Calculated properties

Ag2CdSnSe2S2 (Fmm2), S vacancy (V_S), under the most favorable growth conditions for the defect by r²SCAN+rVV10 with HSE06 band edges (remark: further charges may be stable) → defect formation energy at the valence band maximum (q = +2) 1.43 eV, defect formation energy at the valence band maximum (q = +1) 1.90 eV, defect formation energy at the valence band maximum (q = 0) 1.68 eV
Bi3InO6 (R-3), Fe on In's site, site 3a at 0 0 0, in the growth that favours it most by r²SCAN with HSE06 band edges (remark: further charges may be stable) → defect formation energy at the valence band maximum (q = +2) -1.85 eV, defect formation energy at the valence band maximum (q = -1) 2.51 eV, defect formation energy at the valence band maximum (q = -2) 6.01 eV